At the r²SCAN level, InCuY2S4 in No. 63 (temperature: 300 K) shows a frequency at 50% cumulative lattice thermal conductivity for 100 nm grains of 81 cm-1 and a frequency at 90% cumulative lattice thermal conductivity for 100 nm grains of 171 cm-1.

At the r2SCAN+U level, MnZrO3 in R3c (at 600 K) shows a frequency at 50% cumulative lattice thermal conductivity for 100 nm grains of 84 cm-1 and a frequency at 90% cumulative lattice thermal conductivity for 100 nm grains of 245 cm-1.